Crystal & Space group & System & experiment & Functional & Remark & Result \\
\hline
Pt₃Cu₂In & Cmmm & - & - & r2SCAN meta-GGA & - & E above hull 17 meV per atom; cohesive energy 4.88 eV/atom; total density of states (TDOS) at E_F 0.32 per eV per atom; bare linear specific-heat coefficient γ_b 4.44 mJ/(mol K²); ρ 15.55 g/cm3; spin-orbit-corrected formation energy per atom -0.313 eV/atom \\
TlDyTe2 & R-3m & - & - & r²SCAN+rVV10 & - & constant-volume heat capacity at 50 K 63.6 J/(mol K); constant-volume heat capacity at 100 K 87.6 J/(mol K); constant-volume heat capacity at 200 K 96.4 J/(mol K); constant-volume heat capacity at 298 K 98.4 J/(mol K); constant-volume heat capacity at 600 K 99.2 J/(mol K); constant-volume heat capacity at 1000 K 99.6 J/(mol K) \\
PbO₂ (lead dioxide) & I4₁/amd & - & PbO2 (tetragonal, P42/mnm): standard entropy 68.6 J/(mol K) (298 K) & r2SCAN meta-GGA & - & phonon contribution to the entropy (T = 50 K) 9.3 J/(mol K); phonon contribution to the entropy (T = 100 K) 26.1 J/(mol K); phonon contribution to the entropy (T = 200 K) 54.9 J/(mol K); phonon contribution to the entropy (T = 298 K) 77.4 J/(mol K); phonon contribution to the entropy (T = 600 K) 124.2 J/(mol K); phonon contribution to the entropy (T = 1000 K) 160.8 J/(mol K) \\
V₃IrGaTe₈ & R3m & - & - & PBEsol+DMFT & - & γ_el 96.28 mJ/(mol K²) \\
BaPtCuGa & R3m & - & - & r2SCAN meta-GGA & - & E above hull 82 meV per atom; cohesive energy 4.22 eV/atom; total density of states (TDOS) at E_F 0.55 per eV per atom; bare linear specific-heat coefficient γ_b 5.16 mJ/(mol K²); ρ 8.28 g/cm3; spin-orbit-corrected formation energy per atom -0.595 eV/atom \\
Sc₂RhZn₁₆ & R3m & - & - & r2SCAN meta-GGA & - & E above hull 33 meV per atom; cohesive energy 2.21 eV/atom; total density of states (TDOS) at E_F 0.42 per eV per atom; bare linear specific-heat coefficient γ_b 18.8 mJ/(mol K²); ρ 7.29 g/cm3 \\
ordered Mg₀.₅Cd₀.₅Se & R3m & - & - & r²SCAN+rVV10 & - & constant-volume heat capacity at 50 K 18.0 J/(mol K); constant-volume heat capacity at 100 K 32.6 J/(mol K); constant-volume heat capacity at 200 K 43.8 J/(mol K); constant-volume heat capacity at 298 K 47.0 J/(mol K); constant-volume heat capacity at 600 K 49.2 J/(mol K); constant-volume heat capacity at 1000 K 49.6 J/(mol K) \\
Ag₂AlBSe₄ & I4̄ & - & - & r2SCAN meta-GGA & - & constant-volume heat capacity at 50 K 68.8 J/(mol K); constant-volume heat capacity at 100 K 118.4 J/(mol K); constant-volume heat capacity at 200 K 161.6 J/(mol K); constant-volume heat capacity at 298 K 178.4 J/(mol K); constant-volume heat capacity at 600 K 193.6 J/(mol K); constant-volume heat capacity at 1000 K 197.6 J/(mol K) \\
SrSnSe2F & P4/nmm & - & - & r2SCAN meta-GGA & - & E above hull 44 meV per atom; cohesive energy 4.13 eV/atom; total density of states (TDOS) at E_F 0.14 per eV per atom; bare linear specific-heat coefficient γ_b 1.65 mJ/(mol K²); ρ 5.26 g/cm3; spin-orbit-corrected formation energy per atom -1.927 eV/atom \\
NbRhSn & F-43m & - & - & r2SCAN meta-GGA & - & phonon contribution to the entropy (T = 50 K) 6.9 J/(mol K); phonon contribution to the entropy (T = 100 K) 28.5 J/(mol K); phonon contribution to the entropy (T = 200 K) 67.8 J/(mol K); phonon contribution to the entropy (T = 298 K) 95.1 J/(mol K); phonon contribution to the entropy (T = 600 K) 145.5 J/(mol K); phonon contribution to the entropy (T = 1000 K) 183.6 J/(mol K) \\
Ta4AuC3 & P63/mmc & - & - & r2SCAN meta-GGA & - & E above hull 27 meV per atom; cohesive energy 7.86 eV/atom; total density of states (TDOS) at E_F 0.41 per eV per atom; bare linear specific-heat coefficient γ_b 7.84 mJ/(mol K²); ρ 15.36 g/cm3; spin-orbit-corrected formation energy per atom -0.601 eV/atom \\
HfFeRuSn & F4̄3m & - & - & r2SCAN meta-GGA & - & constant-volume heat capacity at 50 K 22.0 J/(mol K); constant-volume heat capacity at 100 K 61.2 J/(mol K); constant-volume heat capacity at 200 K 87.2 J/(mol K); constant-volume heat capacity at 298 K 94.0 J/(mol K); constant-volume heat capacity at 600 K 98.4 J/(mol K); constant-volume heat capacity at 1000 K 99.2 J/(mol K) \\
Zn₃P₂S₈ & P4̄n2 & - & - & r2SCAN meta-GGA & - & phonon contribution to the entropy (T = 50 K) 38 J/(mol K); phonon contribution to the entropy (T = 100 K) 113 J/(mol K); phonon contribution to the entropy (T = 200 K) 250 J/(mol K); phonon contribution to the entropy (T = 298 K) 354 J/(mol K); phonon contribution to the entropy (T = 600 K) 562 J/(mol K); phonon contribution to the entropy (T = 1000 K) 723 J/(mol K) \\
beta-gallium oxide (Ga2O3) & - & - & standard entropy 85 J/(mol K) (β, monoclinic) & r²SCAN, harmonic & - & ratio of the frequencies just above and just below the lowest phonon gap in r2SCAN (1 for a gapless spectrum) 1; r2SCAN ZPE 73.2 meV per atom; harmonic vibrational entropy at 298 K from r2SCAN 85.0 J/(mol K) \\
YFeGe₂(112̄0) surface & R3̄m & thickness t = 8.0 Å & - & PBEsol+DMFT & not the ground state & γ_el 38.628 mJ/(mol K²) \\
TiTa₂ & I4/mmm & - & - & PBEsol+DMFT & - & γ_el 16.314 mJ/(mol K²) \\